r²SCAN predicts that Ca4MgRh3H12 [Im-3m] has a volume of the conventional unit cell (Z = 2) of 403.6 Å³.
PBE+D3(BJ) gives Re3WS4Se4 [R3m] a unit cell volume (hexagonal axes) of 653.3 Å³ and a number of atoms in the cell of 36.
AM05 gives Zn5S2Se2Te [R3m] a unit cell volume (hexagonal axes) of 671.0 Å³, a number of atoms in the cell of 30 and a volume per atom of 22.37 Å³.
r²SCAN predicts that RaCeO3 [R-3c] has a volume of the conventional unit cell (hexagonal axes) of 532.8 Å³, a number of formula units Z of 6 and a volume per atom of 17.76 Å³.
PET-OMat-S (machine-learned potential) gives Cu2SnS3 [Fdd2] a volume of the conventional unit cell of 1963 Å³, a number of formula units Z of 16 and a volume per atom of 20.44 Å³.
HISS predicts that Ti2GeC [R3m] has a volume of the unit cell (hexagonal axes, Z = 3) of 155.9 Å³.
r²SCAN-L predicts that Cr3Pd4 [I4/mmm] has a unit cell volume of 190.0 Å³ and a number of formula units Z of 2.
PBEsol predicts that HfIrCuIn [F-43m] has a conventional cell volume (Z = 4) of 262.2 Å³ and a volume per atom of 16.39 Å³.
r²SCAN gives Ce2CuO4 [I4/mmm] a unit cell volume (14 atoms) of 186.7 Å³ and a volume per atom of 13.34 Å³.
PET-OMat-S (machine-learned potential) predicts that TaAgGe2 [P4/nmm] has a unit cell volume (8 atoms) of 137.2 Å³ and a volume per atom of 17.15 Å³.
r²SCAN+rVV10 predicts that CsNa2Au3Bi2 [P-3m1] has a cell volume V of 270.6 Å³ and a number of atoms in the cell of 8.
SevenNet-0 (machine-learned potential) predicts that LaPb2TaO6 [P4/mmm] has a volume of the unit cell (Z = 1) of 163.4 Å³.